Calculated properties

At the r2SCAN level, monoclinic silver tin selenide (Ag5SnSe6) in C2/m shows a plasma frequency of 2.60 eV, a rms Fermi velocity of 3.61 ×10⁵ m/s, a resistivity times mean free path of 28.0 ×10⁻¹⁶ Ω m², a lowest plasma frequency of 2.34 eV, a highest plasma frequency of 2.86 eV and a resistivity times mean free path along best axis of 24.7 ×10⁻¹⁶ Ω m².
According to r²SCAN+rVV10, monoclinic Mn2TeS6 in C2/m (at 600 K) has a frequency below which heat is carried (50%) of 58 cm-1 and a frequency below which heat is carried (90%) of 140 cm-1.
At the r2SCAN level, tetragonal AlBN2 in P-4m2 (-4.5% uniaxial strain along [100]) shows a computed smallest direct gap of 3.462 eV.
According to r2SCAN, Sc8CoAu2 in C2/m has a states at the Fermi level of 0.49 per eV per atom.
At the r2SCAN level, tetragonal Hf-Ag compound HfAg2 in I4/mmm shows a magnetisation of 0.075 T and a spin polarisation at Fermi level of 4 %.
According to r2SCAN, Na2SO3 in P-3 (no spin) has a formation energy of -1.8 eV/atom. Measurements on Na2SO3 (trigonal, P-3) find a formation enthalpy of -1090 kJ/mol (298 K).
According to r²SCAN+rVV10, C-type Gd2O3 (110) on top of rhombohedral RbIO3 (11-20) has a work of separation of 0.92 J/m², a shortest distance across of 2.10 Å and an interface dipole of -0.90 eV.
At the r²SCAN+rVV10 level, monoclinic C9H7NO in P21/c shows a mean Bader charge (C) of 0.17 e, a mean Bader charge (H) of 0.15 e, a mean Bader charge (O) of -1.23 e and a mean Bader charge (N) of -1.36 e.